Calculated properties

According to rigid-ion Morse (force field), Ba$_{2}$O$_{6}$SnTi [Fm$\bar{3}$m] has a unit cell volume (40 atoms) of 536.0 Å³.
At the HSE level, Mo$_{3}$Ni$_{5}$ [Pmm2] shows a unit cell volume of 98.23 Å³, a number of formula units Z of 1 and a volume per atom of 12.28 Å³.
According to PET-OMAD-S (machine-learned potential), Hg3ZnSe2Te2 [Cm] has a unit cell volume of 477.7 Å³ and a number of formula units Z of 2.
At the r2SCAN+U level, FeMnO$_{3}$ [C2/c] shows a unit cell volume (20 atoms) of 221.8 Å³.
According to r2SCAN+rVV10, PtSTe [P3m1] has a unit cell volume (3 atoms) of 62.96 Å³ and a volume per atom of 20.99 Å³.
At the r2SCAN+rVV10 level, AlLaS$_{3}$ [Pna2$_{1}$] shows a unit cell volume (Z = 12) of 1381 Å³.
At the PET-OMat-S (machine-learned potential) level, Al$_{5}$N$_{6}$Y [C2/m] shows a unit cell volume of 230.3 Å³ and a number of formula units Z of 2.
At the r²SCAN level, CrNi14Si [P4/mmm] shows a unit cell volume (Z = 1) of 170.2 Å³.